Computed values

Task: estimate the DFT (r2SCAN) result for orthorhombic IrCuAl (Pmmm, #47).
Answer: unit cell volume (Z = 3) 143.5 Å³

Task: estimate the DFT (r2SCAN) result for LaAlSiH (P4/nmm).
Answer: volume of the unit cell 141.0 Å³ and number of formula units Z 2

Task: estimate the r²SCAN+D3(BJ) result for monoclinic Te2PtS6 (C2/m, #12).
Answer: volume of the unit cell (18 atoms) 426.5 Å³ and volume per atom 23.69 Å³

Q: What does DFT (r2SCAN) give for PbHg2BeTe4 (R3m)?
A: The volume of the conventional unit cell (hexagonal axes) is 829.8 Å³, the number of atoms in the cell is 24 and the volume per atom is 34.58 Å³.

Q: What does DFT-PBE give for IrSbTe (Pca21)?
A: The unit cell volume is 272.8 Å³, the number of atoms in the cell is 12 and the volume per atom is 22.73 Å³.

Task: estimate the DFT (r2SCAN) result for monoclinic CoSnSi (P21/m, #11).
Answer: unit cell volume 93.66 Å³ and number of formula units Z 2

Task: estimate the DFT-PBEsol result for B19 MgCd.
Answer: cell volume V 81.90 Å³ and number of formula units Z 2

Task: estimate the MACE-MPA-0 (machine-learned potential) result for Pt2Ni2GeTi (P4mm).
Answer: cell volume V (Z = 1) 85.77 Å³ and volume per atom 14.30 Å³

Task: estimate the DFT (r2SCAN) result for LaZrPd6 (P4/mmm).
Answer: unit cell volume 137.8 Å³, number of formula units Z 1 and volume per atom 17.23 Å³

Q: What does DFT (r2SCAN) give for tetragonal Lu2MgNiCd (P4mm, #99)?
A: The volume of the unit cell (Z = 2) is 211.6 Å³ and the volume per atom is 21.16 Å³.

Task: estimate the HSE06+D3 result for rhombohedral Hf2CS2 (R-3m, #166).
Answer: cell volume (hexagonal axes) 250.4 Å³, number of formula units Z 3 and volume per atom 16.69 Å³

Q: What does DFT-PBEsol give for Hf2Ti2C3N (R3m)?
A: The volume of the conventional unit cell (hexagonal axes) is 261.1 Å³ and the number of formula units Z is 3.